Simulation summary

Formula	Symmetry	Theory	Conventional cell volume (hexagonal axes) [Å³]	Number of formula units Z
rhombohedral V2ZrHfN4	No. 160	PET-OMat-S (machine-learned potential)	249.4	3